Calculated properties

Crystal & Symmetry & Method & Result \\
\hline
Ta$_9$Os$_5$Rh$_2$Ir$_4$ & I$\bar{4}$ & PBE & cell volume V (40 atoms) 640.4 Å³; volume per atom 16.01 Å³ \\
CdSnSeTe & P4/mmm & PBE & cell volume V (Z = 1) 112.1 Å³; volume per atom 28.01 Å³ \\
H4SnAs2F2 & C2/m & LDA & cell volume V 251.5 Å³; number of atoms in the cell 18 \\
alpha-GeS & - & PET-OMAD-S (machine-learned potential) & cell volume V (8 atoms) 157.4 Å³ \\
Ga4TiO8 & C2/m & r2SCANh & cell volume V 287.6 Å³; number of formula units Z 2; volume per atom 11.06 Å³ \\
PGaSO$_6$ & P312 & PBEsol & cell volume V (9 atoms) 85.44 Å³ \\
CaGeO$_3$ & R$\bar{3}$ & PBEsol & cell volume V (hexagonal axes) 347.2 Å³; number of formula units Z 6 \\
HfAgGe & P-6m2 & PBEsol+SOC & cell volume V 52.20 Å³; number of formula units Z 1; volume per atom 17.40 Å³ \\
La4RuAu & Cmmm & r²SCAN & cell volume V (Z = 2) 424.0 Å³ \\
Cu$_4$AuSn & C2 & MACE-MPA-0 (machine-learned potential) & cell volume V (12 atoms) 176.3 Å³ \\
K2Cu2STe & Amm2 & r²SCAN & cell volume V (12 atoms) 375.2 Å³ \\
CaZr$_2$Ir$_2$ & I4/mmm & r²SCAN & cell volume V (10 atoms) 224.2 Å³ \\
SnGeSe$_2$ & Cmc2$_1$ & rev-vdW-DF2 & cell volume V 413.2 Å³; number of formula units Z 4 \\
Sr2NbZrO6 & P4/mmm & PBEsol & cell volume V 135.5 Å³; number of formula units Z 1; volume per atom 13.55 Å³ \\
AsPTe3 & Cm & HSE06+D3(BJ) & cell volume V (Z = 4) 512.8 Å³; volume per atom 25.64 Å³ \\
La$_4$Nb$_6$O$_{19}$ & I23 & r²SCAN & cell volume V (58 atoms) 756.9 Å³ \\
BaPtInSn$_2$ & Imm2 & HSE06 & cell volume V (Z = 2) 269.6 Å³; volume per atom 26.96 Å³ \\
LaCuOS & P4/nmm & MACE-MPA-0+D3(BJ) (machine-learned potential) & cell volume V (8 atoms) 130.3 Å³ \\
Fe$_5$Ga$_2$Si & R$\bar{3}$m & PBEsol & cell volume V (hexagonal axes, 24 atoms) 264.5 Å³ \\
cubic perovskite KBiO$_3$ & - & PW91 & cell volume V (5 atoms) 77.94 Å³ \\
fcc Cu & - & LDA & cell volume V (4 atoms) 43.77 Å³ \\
Ba$_2$AgCu & R3m & PBEsol & cell volume V (hexagonal axes, Z = 3) 438.2 Å³ \\
CaZr$_2$Pt$_2$ & I4/mmm & r²SCAN & cell volume V (Z = 2) 230.7 Å³ \\
NaTaSe2 & P63/mmc & r2SCAN+rVV10 & cell volume V 159.1 Å³; number of formula units Z 2 \\